First-principles data

B2NP (P3m1); PET-OMAD-S (machine-learned potential); lowest zone-center optical phonon frequency (negative if imaginary) 269.8 1/cm
Te₃Zr₂ (#160); r2SCAN+D4; volume per atom 28.6 Å³ per atom